DFT results

tetragonal GeP by GGA-PBEsol → N(E) within ~0.4 eV of EF 0.212 states/eV per atom
hexagonal Y2Zn2Te [P-6m2] by r2SCAN meta-GGA → calculated bandgap 0.00 eV
orthorhombic Zr2ZnC [Cmcm] by r2SCAN meta-GGA → Zr–C nearest-neighbor distance 2.27 Å, shortest Zn–Zn distance 2.68 Å
orthorhombic Sc2InB2 [Cmmm] by r2SCAN meta-GGA → mean atoms-in-molecules (AIM) charge on Sc 1.50 e, mean atoms-in-molecules (AIM) charge on In -0.79 e, mean atoms-in-molecules (AIM) charge on B -1.10 e
orthorhombic SrNbO2N [Ima2], electrons as charge carriers by HSE06 with spin–orbit coupling → thermopower at room temperature for a doping level of 1e+18 cm⁻³ -424 μV K⁻¹, thermopower at room temperature for a doping level of 1e+19 cm⁻³ -232 μV K⁻¹, thermopower at room temperature for a doping level of 1e+20 cm⁻³ -84 μV K⁻¹, thermopower at room temperature for a doping level of 1e+21 cm⁻³ -49 μV K⁻¹
monoclinic CaCu(SeO3)2 [C2/c], calculated at 300 K by r2SCAN meta-GGA → lattice thermal conductivity along the a axis 2.5 W/(m·K), κph ∥ b 4.4 W/(m·K), lattice thermal conductivity along [001] 3.2 W/(m·K)
triclinic Cd2Zn4SeS5 [P1], under uniaxial strain of +2% in the [001] direction by r2SCAN meta-GGA → atomic volume 22.0 Å³ per atom
TlYGeCl6 [P312] by r2SCAN+rVV10 → atomic volume 30.4 Å³ per atom